Within r2SCAN+rVV10, thallium yttrium neptunium telluride (Tl3YNp2Te6) [C2/m] is found to have a magnetization M of 0.67 μ_B/atom.